Computed values

| compound | symmetry | functional | result |
|---|---|---|---|
| Pu2Rh3P | R-3m | DFT (r2SCAN) | unit cell volume (hexagonal axes) 304.4 Å³; number of formula units Z 3 |
| Ag2MnSbS4 | I-42m | MACE-MPA-0 (machine-learned potential) | unit cell volume (16 atoms) 390.6 Å³ |
| Al1 B1 N2 | Amm2, #38 | PBE+D3(BJ) | cell volume V (24 atoms) 249.8 Å³ |
| ZrTiO4 | P21/m | SevenNet-l3i5 (machine-learned potential) | cell volume V 144.4 Å³; number of atoms in the cell 12 |
| Ba2 Gd1 In1 Se5 | Cmc21, #36 | rev-vdW-DF2 | cell volume V 1075 Å³; number of formula units Z 4 |
| ordered Zr0.5Ti0.5S2 | P2/m, #10 | r2SCAN+D3(BJ) | cell volume V (6 atoms) 125.3 Å³ |
| Mg3 Se4 Te2 Zn3 | P3m1, #156 | hybrid DFT (HSE06) | unit cell volume 321.2 Å³; number of formula units Z 1 |
| Na2WO4 | P2/c | DFT (PBE) | volume of the conventional unit cell 216.9 Å³; number of atoms in the cell 14; volume per atom 15.49 Å³ |
| Ga2 Se3 | Cm, #8 | r2SCAN+D4 | volume of the conventional unit cell (20 atoms) 540.9 Å³; volume per atom 27.05 Å³ |
| Ge7 Si1 | Cm, #8 | Tersoff (force field) | volume of the conventional unit cell 356.4 Å³; number of formula units Z 2; volume per atom 22.28 Å³ |
| Na2Al2O(BO3)2 | P312 | DFT (r2SCAN) | unit-cell volume 153.7 Å³; number of formula units Z 1 |
| Cu6 Sn1 | R-3m, #166 | r2SCAN+SOC | unit cell volume (hexagonal axes, Z = 3) 272.3 Å³ |